Within r²SCAN with HSE06's shift, a-Ta0.8Si0.15Nb0.05O2.42 (remark: a learned potential made the glass) is found to have a calculated Tauc band gap of 4.725 eV and a n at 633 nm of 1.996. Within r²SCAN with HSE06's shift, amorphous Sb19Sn11Te64S6 (remark: a learned potential made the glass; this method failed a lab check: Tauc gap, between like materials) is found to have a calculated Tauc band gap of 0.241 eV. a-Si0.53Ge0.3Al0.17O1.92 was studied in r²SCAN with HSE06's shift (remark: a learned potential made the glass), where its calculated Tauc band gap equals 5.450 eV and its n at 633 nm equals 1.537. amorphous silicon aluminum oxynitride (Si0.7Al0.3O1.345N0.336) was studied in r²SCAN with HSE06's shift (remark: a learned potential made the glass), where its calculated Tauc band gap equals 5.688 eV and its n at 633 nm equals 1.596. Within r²SCAN with HSE06's shift, amorphous hafnium yttrium silicon oxynitride (Hf0.61Y0.31Si0.08O1.632N0.142) (remark: a learned potential made the glass) is found to have a calculated Tauc band gap of 4.629 eV and a n at 633 nm of 2.057. a-Ti0.35Te0.65Ox was studied in r²SCAN with HSE06's shift (remark: a learned potential made the glass), where its calculated Tauc band gap equals 3.593 eV and its n at 633 nm equals 2.259. Within r²SCAN with HSE06's shift, a-Ta0.52Zr0.48O2.26 (remark: a learned potential made the glass) is found to have a calculated Tauc band gap of 4.784 eV and a n at 633 nm of 2.157. Within r²SCAN with HSE06's shift, amorphous Ge8In5Se87 (remark: a learned potential made the glass; this method failed a lab check: Tauc gap, between like materials) is found to have a calculated Tauc band gap of 1.412 eV. amorphous silicon aluminum oxynitride (Si0.62Al0.38O1.652N0.105) was studied in r²SCAN with HSE06's shift (remark: a learned potential made the glass), where its calculated Tauc band gap equals 5.955 eV and its n at 633 nm equals 1.556. Within r²SCAN with HSE06's shift, amorphous silicon aluminum oxynitride (Si0.53Al0.47O1.198N0.378) (remark: a learned potential made the glass) is found to have a calculated Tauc band gap of 5.500 eV and a n at 633 nm of 1.690. Within r²SCAN with HSE06's shift, amorphous Si75Zr25 oxynitride with 70% N (remark: a learned potential made the glass) is found to have a calculated Tauc band gap of 3.610 eV and a n at 633 nm of 2.118. Within r²SCAN with HSE06's shift, amorphous Si41Y33Al26 oxide (remark: a learned potential made the glass) is found to have a calculated Tauc band gap of 6.262 eV and a n at 633 nm of 1.726.